r2SCAN+rVV10 gives rhombohedral NaRhO2(10-14) with a cubic PbS(100) overlayer an ideal work of separation (W_sep) of 0.926 J/m^2, a shortest film–substrate distance of 2.48 Å and an interfacial dipole energy of 0.0215 eV.